Calculations on N_i in orthorhombic Gd2TiO5 with DFT-r2SCAN yield a M_tot(host cell + one N atom) − M_tot(host cell) of 1 μ_B.